When LiCr3O8 in Pnnm is calculated with r²SCAN+U, the magnetic moment is 0.00 μB per formula unit.
When Mn₄Nb₂O₉ in P-3c1 is calculated with r²SCAN+U, the magnetic moment per formula unit is 0.00 μB.
When K2S2O7 in C2 is calculated with r²SCAN+rVV10, the magnetic moment per formula unit is 0.00 μB.
We ran r²SCAN on V₂FeC₂ in Cmc2₁ (remark: another spin order may be lower) and found that its magnetic moment per formula unit is 2.15 μB.
When Mg₅CdAs₄ in P3m1 is calculated with r²SCAN+rVV10, the net moment is 0.00 μB/formula unit.
We ran HSE06+D3 on calcium carbide in P6₃/mmc and found that its net magnetic moment is 0.00 μB/formula unit.
We ran r²SCAN on KBiClF₆ in Cm and found that its magnetic moment is 0.00 μB per formula unit.
We ran r²SCAN on CoAuAl in F-43m (remark: not the ground state) and found that its total magnetic moment per formula unit is 1.85 μ_B.
When LaMn₂Al₅ in I4/mmm is calculated with PBEsol, the magnetic moment is 0.00 μB per formula unit.
We ran HSE06 on Ag₂In₂Mo₉S₁₁ in C2/c and found that its net moment per formula unit is 0.00 μB.
We ran r²SCAN+U on Cr₄HO₆ in R3 and found that its net moment is 11.0 μB/formula unit.
When W₂CrB₄ in Immm is calculated with r²SCAN, the magnetic moment is 0.00 μB per formula unit.
When HfCd in P4/nmm is calculated with r²SCAN+rVV10, the magnetic moment is 0.00 μB/formula unit.
When Rb₄AmF₁₀ in C2/m is calculated with r²SCAN, the magnetic moment is 5.00 μB per formula unit.
When AgRh₃Ni₃Pt₂ in Cm is calculated with MS-B86bl (remark: another spin order may be lower), the total spin moment per formula unit is 4.94 μB.
We ran r²SCAN on CuP in Pbca and found that its total spin moment is 0.00 μB per formula unit.
We ran HSE06 on rutile molybdenum dioxide in P4₂/mnm and found that its net moment per formula unit is 2.00 μB.
We ran HSEsol on Cs₂SbBr₆ in Fm-3m and found that its magnetic moment is 0.00 μB per formula unit.
We ran r²SCAN on U₄Ru₇B₆ in Im-3m and found that its net moment per formula unit is 2.81 μB.
We ran r²SCAN+U on K2V3O8 in P-1 (remark: the magnetic order is undecided) and found that its total magnetic moment is 1.00 μB/formula unit.
When TiFe4Pd in F-43m is calculated with MS1 (remark: doubtful), the total magnetic moment per formula unit is 8.45 μB.
We ran r²SCAN+rVV10 on barium tetrafluoroberyllate in I4₁/amd and found that its total spin moment is 0.00 μB per formula unit.
When CaMn₂Sn₂ in I4/mmm is calculated with r²SCAN-L (remark: not the ground state), the total spin moment is 5.30 μB/formula unit.
When PrMgRh in Pnma is calculated with r²SCAN+rVV10 (remark: 4f moments left out), the magnetic moment is 0.00 μB/formula unit.
We ran PBE+U on EuAg5In in Pnma and found that its magnetic moment is 0.00 μB/formula unit.
We ran r²SCAN+D4 on As₅N₂S₈Br₅ in P1 and found that its total magnetic moment per formula unit is 0.00 μ_B.
When Li₇Mn₄IrO₁₂ in C2 is calculated with HSE06 (remark: another spin order may be lower), the total magnetic moment per formula unit is 14.00 μB.
We ran r²SCAN on LiNbCoAl in P4₂/mmc (remark: another spin order may be lower) and found that its total magnetic moment is 0.65 μB per formula unit.
When rubidium lead bromide in Cmcm is calculated with r²SCAN+rVV10, the total spin moment is 0.00 μB/formula unit.
When ScZr₄B₄C₃ in P-3m1 is calculated with r²SCAN, the total magnetic moment per formula unit is 0.00 μ_B.
We ran r²SCAN+rVV10 on LiSn in Fd-3m and found that its total magnetic moment per formula unit is 0.00 μB.
When LiNdPb₆ in Fm-3m is calculated with LDA (remark: 4f moments left out), the total magnetic moment is 0.00 μB per formula unit.